Compound, Symmetry, Method, Result
NiPtSi, Pnma, DFT-r2SCAN, cell volume (12 atoms) 152.6 Å³
Y₃O₄At, P4/mmm, DFT-PBEsol, cell volume 142.7 Å³; number of atoms in the cell 8; volume per atom 17.84 Å³
HfSi₃C₄, R3m, RPBE, "cell volume (hexagonal axes, 24 atoms) 290.0 Å³"
PdCu₃Ir₄, C222, PET-OMat-S (machine-learned potential), cell volume (16 atoms) 219.3 Å³